CaLa3Fe4O12 (space group Pm) was studied in r²SCAN+U, where its mean Bader basin volume V_Bader of Ca equals 11.9 Å^3, its mean Bader basin volume V_Bader of La equals 17.2 Å^3, its mean Bader basin volume V_Bader of Fe equals 7.1 Å^3 and its mean Bader basin volume V_Bader of O equals 12.1 Å^3. monoclinic La4NBrCl4 (space group C2/m) was studied in r²SCAN+rVV10, where its mean Bader basin volume V_Bader of La equals 23.2 Å^3, its mean Bader basin volume V_Bader of N equals 15.7 Å^3, its mean Bader basin volume V_Bader of Br equals 36.5 Å^3 and its mean Bader basin volume V_Bader of Cl equals 31.4 Å^3. hexagonal Y3Pt2Zn3 (space group P-62m) was studied in r²SCAN, where its mean Bader basin volume V_Bader of Y equals 15.5 Å^3, its mean Bader basin volume V_Bader of Pt equals 27.6 Å^3 and its mean Bader basin volume V_Bader of Zn equals 22.1 Å^3. monoclinic La4BiPSe2 (space group P2/m) was studied in r²SCAN+rVV10, where its mean Bader basin volume V_Bader of La equals 23.7 Å^3, its mean Bader basin volume V_Bader of Bi equals 42.4 Å^3, its mean Bader basin volume V_Bader of P equals 34.2 Å^3 and its mean Bader basin volume V_Bader of Se equals 34.5 Å^3. orthorhombic MgRhPt2 (space group Cmmm) was studied in r²SCAN, where its mean Bader basin volume V_Bader of Mg equals 5.0 Å^3, its mean Bader basin volume V_Bader of Rh equals 15.0 Å^3 and its mean Bader basin volume V_Bader of Pt equals 19.6 Å^3. Within r²SCAN, GaCrTi3Se8 (space group R3m) is found to have a mean Bader basin volume V_Bader of Ga of 15.1 Å^3, a mean Bader basin volume V_Bader of Cr of 10.8 Å^3, a mean Bader basin volume V_Bader of Ti of 10.2 Å^3 and a mean Bader basin volume V_Bader of Se of 28.8 Å^3. Within r²SCAN+rVV10, monoclinic C20H28Na2O26Zn (space group C2/m) is found to have a mean Bader basin volume V_Bader of Na of 8.7 Å^3, a mean Bader basin volume V_Bader of Zn of 8.8 Å^3, a mean Bader basin volume V_Bader of H of 2.2 Å^3, a mean Bader basin volume V_Bader of C of 7.6 Å^3 and a mean Bader basin volume V_Bader of O of 17.5 Å^3. Within r²SCAN, triclinic Mn3Fe9C4 (space group P1) is found to have a mean Bader basin volume V_Bader of Mn of 9.8 Å^3, a mean Bader basin volume V_Bader of Fe of 10.3 Å^3 and a mean Bader basin volume V_Bader of C of 9.2 Å^3. rhombohedral KLaTe2 (space group R-3m) was studied in r²SCAN+rVV10, where its mean Bader basin volume V_Bader of K equals 22.6 Å^3, its mean Bader basin volume V_Bader of La equals 23.9 Å^3 and its mean Bader basin volume V_Bader of Te equals 53.5 Å^3. monoclinic La2NiZn (space group P2_1/m) was studied in r²SCAN, where its mean Bader basin volume V_Bader of La equals 26.9 Å^3, its mean Bader basin volume V_Bader of Ni equals 23.4 Å^3 and its mean Bader basin volume V_Bader of Zn equals 24.4 Å^3. Within r²SCAN, tetragonal Sr2Ag3GaGe4 (space group P-4m2) is found to have a mean Bader basin volume V_Bader of Sr of 19.2 Å^3, a mean Bader basin volume V_Bader of Ag of 22.1 Å^3, a mean Bader basin volume V_Bader of Ga of 18.9 Å^3 and a mean Bader basin volume V_Bader of Ge of 23.0 Å^3. tetragonal KLiTe (space group P4/nmm) was studied in r²SCAN+rVV10, where its mean Bader basin volume V_Bader of K equals 23.4 Å^3, its mean Bader basin volume V_Bader of Li equals 4.1 Å^3 and its mean Bader basin volume V_Bader of Te equals 60.8 Å^3. Within r²SCAN, Sc6RuGa5 (space group Cmmm) is found to have a mean Bader basin volume V_Bader of Sc of 11.6 Å^3, a mean Bader basin volume V_Bader of Ru of 26.8 Å^3 and a mean Bader basin volume V_Bader of Ga of 24.2 Å^3. Within r²SCAN+rVV10, triclinic C2H4CdN8O2 (space group P-1) is found to have a mean Bader basin volume V_Bader of Cd of 15.4 Å^3, a mean Bader basin volume V_Bader of C of 6.2 Å^3, a mean Bader basin volume V_Bader of O of 17.5 Å^3, a mean Bader basin volume V_Bader of N of 12.5 Å^3 and a mean Bader basin volume V_Bader of H of 1.8 Å^3. cubic NbPd3Se4 (space group P-43m) was studied in r²SCAN+rVV10, where its mean Bader basin volume V_Bader of Pd equals 21.5 Å^3, its mean Bader basin volume V_Bader of Nb equals 13.9 Å^3 and its mean Bader basin volume V_Bader of Se equals 29.1 Å^3. Within r²SCAN, LaHfNi2Si2 (space group P-3m1) is found to have a mean Bader basin volume V_Bader of La of 22.8 Å^3, a mean Bader basin volume V_Bader of Hf of 12.7 Å^3, a mean Bader basin volume V_Bader of Ni of 15.6 Å^3 and a mean Bader basin volume V_Bader of Si of 19.4 Å^3. cubic Cu6CoGeS8 (space group F-43m) was studied in r²SCAN, where its mean Bader basin volume V_Bader of Cu equals 13.0 Å^3, its mean Bader basin volume V_Bader of Co equals 11.8 Å^3, its mean Bader basin volume V_Bader of Ge equals 13.0 Å^3 and its mean Bader basin volume V_Bader of S equals 22.3 Å^3. Within r²SCAN, monoclinic YMg3Pt (space group P2_1/m) is found to have a mean Bader basin volume V_Bader of Y of 17.7 Å^3, a mean Bader basin volume V_Bader of Mg of 15.6 Å^3 and a mean Bader basin volume V_Bader of Pt of 46.5 Å^3. orthorhombic Sc2PdSi3 (space group Fmmm) was studied in r²SCAN, where its mean Bader basin volume V_Bader of Sc equals 11.4 Å^3, its mean Bader basin volume V_Bader of Pd equals 23.1 Å^3 and its mean Bader basin volume V_Bader of Si equals 19.2 Å^3. Within r²SCAN, hexagonal Y3Mg3PtCuZn (space group P-6) is found to have a mean Bader basin volume V_Bader of Y of 17.7 Å^3, a mean Bader basin volume V_Bader of Mg of 8.8 Å^3, a mean Bader basin volume V_Bader of Pt of 40.1 Å^3, a mean Bader basin volume V_Bader of Cu of 39.9 Å^3 and a mean Bader basin volume V_Bader of Zn of 36.7 Å^3. Within r²SCAN+rVV10, tetragonal indium(II) selenide (space group I4/mcm) is found to have a mean Bader basin volume V_Bader of In of 22.8 Å^3 and a mean Bader basin volume V_Bader of Se of 31.9 Å^3. orthorhombic La3Rh6Bi5 (space group Pmmn) was studied in r²SCAN, where its mean Bader basin volume V_Bader of La equals 22.7 Å^3, its mean Bader basin volume V_Bader of Rh equals 21.3 Å^3 and its mean Bader basin volume V_Bader of Bi equals 25.6 Å^3. Within r²SCAN+rVV10, monoclinic Cs2Na2PuS4 (space group C2/m) is found to have a mean Bader basin volume V_Bader of Cs of 38.3 Å^3, a mean Bader basin volume V_Bader of Na of 9.0 Å^3, a mean Bader basin volume V_Bader of Pu of 19.8 Å^3 and a mean Bader basin volume V_Bader of S of 35.2 Å^3. YNiPb (space group Pnma) was studied in r²SCAN, where its mean Bader basin volume V_Bader of Y equals 16.3 Å^3, its mean Bader basin volume V_Bader of Ni equals 18.8 Å^3 and its mean Bader basin volume V_Bader of Pb equals 28.2 Å^3.